With DFT (r2SCAN), we obtain for substitutional Zr on the Hf site adjacent to substitutional Nb on the Hf site in monoclinic hafnium oxide (space group P2$_{1}$/c) a transition level above valence band (+1/0) of 3.16 eV and a transition level above valence band (0/-1) of 3.74 eV.

With r2SCAN+rVV10, we obtain for non-crystalline silicon titanium oxide (Ti/(Si+Ti) = 0.08) (remark: a learned potential made the glass) a Cahill-Pohl minimum thermal conductivity at 300 K of 1.0 W/(m K), a Cahill-Pohl minimum thermal conductivity at high temperature of 1.2 W/(m K), a longitudinal speed of sound of 5.71 km/s and a transverse speed of sound of 3.45 km/s.

Calculations on PdCoO$_{2}$(0001)/trigonal GeO$_{2}$(10-11) with r2SCAN+rVV10 with HSE06 band edges (remark: this method failed a lab check: a barrier's change between two metals on one substrate) yield an electron barrier of 1.08 eV and a hole barrier of 4.35 eV.

With DFT (PBEsol), we obtain for Ca2Y6Ga3Si (space group I4mm) an elastic constant C33 of 57.16 GPa, an elastic constant C44 of 30.60 GPa, a Poisson's ratio (Hill average) of 0.278, a longitudinal speed of sound in a polycrystal of 4.077 km/s, a transverse speed of sound in a polycrystal of 2.260 km/s and an elastic Debye temperature of 252.0 K.

Calculations on Ba3SrLa2O6 (space group C2) with MACE-MPA-0 (machine-learned potential) yield a volume of 20.0 Å³/atom.

Calculations on Na3Ga(HPO4)(PO4)(OH) (space group C2/m) with DFT (r2SCAN) yield a mean phonon frequency (Na) of 188 cm-1, a mean phonon frequency (Ga) of 233 cm-1, a mean phonon frequency (H) of 1641 cm-1, a mean phonon frequency (P) of 643 cm-1 and a mean phonon frequency (O) of 500 cm-1.

Calculations on Ca$_{3}$P$_{4}$ (space group Fdd2) with DFT (r2SCAN) yield a largest Pockels coefficient of 2.48 pm/V, a largest n3r of 74.8 pm/V and a largest n3r over the permittivity along the field of 4.54 pm/V.

With r2SCAN+U, we obtain for MnSiO$_{3}$ (manganese metasilicate) (space group Pbcn) (absolute temperature 600 K) a lattice thermal conductivity (a) of 1.1 W/(m K), a lattice thermal conductivity (b) of 1.1 W/(m K) and a lattice thermal conductivity (c) of 2.8 W/(m K).

With r2SCAN+SOC, we obtain for Y$_{2}$CoSe (space group Cmcm) an orbital moments (spins along [1 0 0], Co) of 0.060 μB and an orbital moments (spins along c, Co) of 0.058 μB.

Calculations on Cs$_{2}$CuCl$_{7}$ (space group I4/mmm) with r2SCAN+rVV10 yield a quadrupole coupling size (Cu) of 62.9 MHz and a highest NQR line (Cu) of 31.5 MHz.

Experiment gives LiAlO2 (phase not stated) a formation enthalpy of -1188.7 kJ/mol, or -3.0799 eV/atom (298 K). Calculations on LiAlO2 (space group Pna21) with DFT (PBEsol) yield an energy of formation of -2.76 eV/atom.

With DFT (r2SCAN), we obtain for spinel CuRh2S4 (space group Fd-3m) a highest phonon energy of 48 meV.

With DFT (r2SCAN), we obtain for CsCrUO$_{6}$(OH)·H$_{2}$O (space group P2$_{1}$/c) a hole mass (at 6° from a) of 14 m_e, a hole mass (along b) of 18 m_e and a hole mass (at 6° from the normal to the ab plane) of 22 m_e.

Experiment gives Ti on AlSb a Schottky barrier for holes of 0.53 eV (p-type). Calculations on Ti(0001)/AlSb(111)A, fit 2 with r2SCAN+rVV10 with HSE06 band edges (remark: this method failed a lab check: a barrier's change between two metals on one substrate) yield an electron barrier of 1.10 eV and a hole barrier of 0.455 eV.

With HSE06+SOC, we obtain for tetragonal magnesium cobalt hydride a undoped Seebeck coefficient (a, 900 K) of -296 μV/K and a undoped Seebeck coefficient (c, 900 K) of -419 μV/K.

With HSEsol, we obtain for Al6Te2Se3S (space group P3m1) a theoretical band gap of 1.56 eV.

With r2SCAN+rVV10, we obtain for Ga$_{4}$BiSb$_{2}$Te (space group I-42m) a states at the Fermi level per eV per atom of its element (Ga 4s) of 0.19, a states at the Fermi level per eV per atom of its element (Ga 4p) of 0.17, a states at the Fermi level per eV per atom of its element (Bi 6s) of 0.11, a states at the Fermi level per eV per atom of its element (Bi 6p) of 0.23, a states at the Fermi level per eV per atom of its element (Sb 5s) of 0.053 and a states at the Fermi level per eV per atom of its element (Sb 5p) of 0.20.

Calculations on BaNp$_{2}$F$_{11}$ (space group Ima2) with r2SCAN+U yield an electrons per atom (filled shells, Ba 5p) of 5.9, a band centre from the valence band top (filled shells, Ba 5p) of -10.60 eV, an electrons per atom (filled shells, Np 6d) of 1.2, a band centre from the valence band top (filled shells, Np 6d) of -4.92 eV, an electrons per atom (filled shells, Np 5f) of 3.5 and a band centre from the valence band top (filled shells, Np 5f) of -2.00 eV.

In experiments on Tl3SbS3 (R3m), the band gap is 1.8 eV. With r2SCAN+rVV10, we obtain for Tl$_{3}$SbS$_{3}$ (space group R3m) a theoretical least direct gap of 1.59 eV and a theoretical band gap with spin-orbit coupling of 1.27 eV.

With r2SCAN+rVV10, we obtain for Cs$_{2}$RaI$_{4}$ (space group C2/m) a nearest neighbours (Ra–I) of 3.49 Å and a nearest neighbours (Cs–I) of 3.87 Å.

Calculations on NaPr$_{2}$OsO$_{6}$(1 1 -3) surface (space group P2$_{1}$/c) (top layer O, then 2 O) with DFT (r2SCAN) yield a surface energy of 1.19 J/m2.

With DFT (r2SCAN), we obtain for TbPd2Ge2 (space group I4/mmm, no. 139) an energy of formation of -0.85 eV/atom.

Calculations on InGa$_{3}$N$_{2}$As$_{2}$ (space group P3m1) with AM05 yield an energy of formation of -0.15 eV/atom.

Calculations on CsNa$_{2}$PuI$_{6}$ (space group R3) with r2SCAN+rVV10 yield an energy of formation of -1.49 eV/atom.